When As5CuSn3 in P1, No. 1 is calculated with r2SCAN+rVV10, the formation energy is -0.1 eV per atom.
When CaLi2O4Si in I-42m, No. 121 (300 K) is calculated with r2SCAN, the median mean free path of heat carriers is 21 nm, the median group velocity of heat-carrying phonons is 4.4 km/s and the median τph (heat carriers) is 4.0 ps.
When Hf3ZrSn2C2 in P3m1 is calculated with r2SCAN, the reflectivity at 450 nm is 49 %, the reflectivity at 550 nm is 47 %, the reflectivity at 633 nm is 47 % and the reflectivity at 650 nm is 48 %.
When a substitutional N impurity at the S site (NS) in olivine-type Ca2S4Si (direct coordinates 0.05 0.25 0.72, Wyckoff symbol 4c) is calculated with r2SCAN with HSE06 band edges, the full width at half maximum of the emission band at room temperature for electron capture at charge 0 is 0.55 eV.
We ran HSE06 + spin-orbit coupling on electron carriers in B2MgO6Sr2 in C2/m, No. 12 and found that its 600 K Seebeck coefficient when doped to 1e+18 carriers per cubic centimeter is -518 μV K⁻¹, its 600 K Seebeck coefficient when doped to 1e+19 carriers per cubic centimeter is -322 μV K⁻¹, its 600 K Seebeck coefficient when doped to 1e+20 carriers per cubic centimeter is -146 μV K⁻¹ and its 600 K Seebeck coefficient when doped to 1e+21 carriers per cubic centimeter is -63 μV K⁻¹.
We ran the study of doping limits (r2SCAN, against HSE06's band edges) on Mg3Al14O24 in Cm and found that its n-type Fermi-level pinning position below the conduction band edge is 1.40 eV and its p-type Fermi-level pinning energy above the valence-band maximum is 2.47 eV.
When SrRh2As2 in I4/mmm is calculated with r2SCAN, the zz component of the As electric-field-gradient tensor in its principal axis system is -2.41 ×10²¹ V/m², the EFG asymmetry (As) is 0.00, the magnitude of e²qQ/h at the As site is 18.1 MHz and the highest-frequency As NQR line is 9.07 MHz.
We ran r2SCAN+rVV10 on BaBr4 in P-1 and found that its zz component of the Ba electric-field-gradient tensor in its principal axis system is 5.51 ×10²¹ V/m², its EFG asymmetry (Ba) is 0.57, its magnitude of e²qQ/h at the Ba site is 31.4 MHz and its highest-frequency Ba NQR line is 16.5 MHz.